Simulation summary

We ran r²SCAN on La3Ti2TaO11 (Pmc2_1) and found that its E_above_hull is 7 meV per atom, its cohesive energy per atom is 7.14 eV atom⁻¹, its calculated density is 6.51 g/cc and its energy of formation including the spin-orbit interaction is -3.590 eV atom⁻¹. When BPN3H9 (P2_1/c) is calculated with r2SCAN+rVV10, the E_above_hull is 88 meV per atom, the cohesive energy per atom is 3.56 eV atom⁻¹ and the calculated density is 1.26 g/cc. In experiments on BPN3H9 (P21/c), the density is 1.13 g/cm³ (single crystal, X-ray density, X-ray diffraction). We ran r²SCAN on Ti2Rh2BiSb (Pm) and found that its E_above_hull is 1 meV per atom, its cohesive energy per atom is 4.95 eV atom⁻¹, its calculated density is 8.95 g/cc and its energy of formation including the spin-orbit interaction is -0.745 eV atom⁻¹. When YAuOSe (Cmme) is calculated with r²SCAN, the E_above_hull is 59 meV per atom, the cohesive energy per atom is 5.34 eV atom⁻¹, the calculated density is 8.41 g/cc and the energy of formation including the spin-orbit interaction is -2.105 eV atom⁻¹.